First-principles data

## orthorhombic RbCsNa2SeS (space group Imm2, No. 44)
rev-vdW-DF2 results
cell volume: 729.8 Å³
number of formula units Z: 4

## rammelsbergite (nickel diarsenide)
r2SCAN+rVV10 results
cell volume (6 atoms): 96.75 Å³

## monoclinic Sr2Pd2Bi3 (space group C2/m, No. 12)
r2SCAN+rVV10 results
cell volume (Z = 4): 801.1 Å³

## tetragonal SrGd2Se4 (space group I-42d, No. 122)
PBE+U results
cell volume (28 atoms): 721.0 Å³

## orthorhombic Y6Co2Ga (space group Immm, No. 71)
PBE results
cell volume: 878.4 Å³
number of formula units Z: 4

## hexagonal TiGeO2 (space group P6_3/mmc, No. 194)
r2SCAN+U results
cell volume (16 atoms): 247.8 Å³
volume per atom: 15.49 Å³

## tetragonal LaPdGa2Si (space group I4mm, No. 107)
r2SCAN+SOC results
cell volume: 194.4 Å³
number of formula units Z: 2

## rhombohedral Ta5Si (space group R-3m, No. 166)
TM results
cell volume (hexagonal axes): 315.4 Å³
number of atoms in the cell: 18

## rhombohedral zirconium(II) iodide (ZrI2) (space group R-3, No. 148)
rev-vdW-DF2 results
cell volume (hexagonal axes): 1806 Å³
number of atoms in the cell: 54

## tetragonal ordered Zr0.5Ti0.5Pt5P (space group I4/mmm, No. 139)
optPBE-vdW results
cell volume (28 atoms): 451.6 Å³
volume per atom: 16.13 Å³

## Hf2Ga3Sb (space group Cmcm)
r2SCAN results
cell volume: 457.7 Å³
number of atoms in the cell: 24
volume per atom: 19.07 Å³

## hexagonal NdPtSb (space group P6_3/mmc, No. 194)
r2SCAN results
cell volume: 147.2 Å³
number of formula units Z: 2

## rhombohedral HfSnSe4 (space group R-3m, No. 166)
PBEsol results
cell volume (hexagonal axes, 18 atoms): 430.5 Å³

## Ir2Al3 (space group I4/mmm)
HSEsol results
cell volume (10 atoms): 136.0 Å³

## La3Cd (space group Pm-3m)
r2SCAN results
cell volume: 130.2 Å³
number of atoms in the cell: 4

## tetragonal MgZnGeO4 (space group P4_122, No. 91)
HSE06 results
cell volume: 287.3 Å³
number of formula units Z: 4